When In(Sr) in melt-quenched amorphous SrTiO₃ (mean of the individual site values) is calculated with HSE06 (remark: this method failed its lab check; a learned potential made the glass), the (+1/0) thermodynamic transition level above the valence band edge is 3.82 eV, the (+1/0) thermodynamic transition level below the conduction band edge is 0.98 eV, the (0/−1) thermodynamic transition level above the valence band edge is 2.99 eV, the (0/−1) thermodynamic transition level below the conduction band edge is 1.82 eV, the (+1/−1) thermodynamic transition level above the valence band edge is 3.41 eV and the (+1/−1) thermodynamic transition level below the conduction band edge is 1.40 eV.
When O(F) in SnF₄ (tin tetrafluoride) in I4/mmm (4c (0, 0.5, 0)) is calculated with r2SCAN+rVV10 with HSE06 band edges (remark: further charges may be stable), the (+2/0) thermodynamic transition level above the valence band edge is 1.30 eV, the (+2/0) thermodynamic transition level below the conduction band edge is 4.37 eV, the (0/−1) thermodynamic transition level above the valence band edge is 3.41 eV and the (0/−1) thermodynamic transition level below the conduction band edge is 2.26 eV.
When Ti on Al's site in AlN in F-43m is calculated with HSE06 (remark: further charges may be stable), the (+1/0) thermodynamic transition level above the valence band edge is 3.71 eV and the (+1/0) thermodynamic transition level below the conduction band edge is 0.85 eV.
We ran HSE06 on interstitial Nb in baddeleyite-type NbON in P21/c (remark: further charges may be stable) and found that its (+2/+1) thermodynamic transition level above the valence band edge is 1.89 eV and its (+2/+1) thermodynamic transition level below the conduction band edge is 0.87 eV.
When F(Te) in CdBeTe₂ in I4̄2d is calculated with r2SCAN+rVV10 with HSE06 band edges, the (+1/−1) thermodynamic transition level above the valence band edge is 1.09 eV, the (+1/−1) thermodynamic transition level below the conduction band edge is 1.64 eV, the (−1/−3) thermodynamic transition level above the valence band edge is 2.53 eV and the (−1/−3) thermodynamic transition level below the conduction band edge is 0.20 eV.
When Mg on In's site in InGa2As3 in Cc is calculated with DD-RSH-CAM, the (0/−1) thermodynamic transition level above the valence band edge is 0.02 eV and the (0/−1) thermodynamic transition level below the conduction band edge is 1.13 eV.
When the V(In)–Si(In) center in bixbyite indium sesquioxide is calculated with PBE0 (remark: the host may rearrange around Si_In–v_In(+3); the host may rearrange around Si_In–v_In(+2)), the (+3/+2) thermodynamic transition level above the valence band edge is 0.70 eV.
We ran r2SCAN with HSE06 band edges on In(Cd) in Cu₂CdGeSe₃S in Cm and found that its (+1/0) thermodynamic transition level above the valence band edge is 1.01 eV and its (+1/0) thermodynamic transition level below the conduction band edge is 0.01 eV.
We ran r2SCAN with HSE06 band edges on Hf(Cu) in Cu₂HfTe₃ in C2/m (Wyckoff position 4i (0.05, 0, 0.15)) (remark: further charges may be stable) and found that its (+2/+1) thermodynamic transition level above the valence band edge is 0.02 eV and its (+2/+1) thermodynamic transition level below the conduction band edge is 0.53 eV.
We ran r2SCAN with HSE06 band edges on O(N) in wurtzite-derived beryllium silicon nitride (Wyckoff site 4a, x = 0.08, y = 0.13, z = 0.38) and found that its (+1/−1) thermodynamic transition level above the valence band edge is 5.26 eV and its (+1/−1) thermodynamic transition level below the conduction band edge is 1.24 eV.
When P on Si's site in Cu2CdSiSeS3 in Cm is calculated with HSE06 (remark: further charges may be stable), the (+1/−1) thermodynamic transition level above the valence band edge is 1.70 eV and the (+1/−1) thermodynamic transition level below the conduction band edge is 0.39 eV.
We ran HSE06 on F(Te) in YCuTe₂ in P3m1 (1b site (1/3, 2/3, 0.75)) and found that its (+1/0) thermodynamic transition level above the valence band edge is 1.10 eV and its (+1/0) thermodynamic transition level below the conduction band edge is 0.03 eV.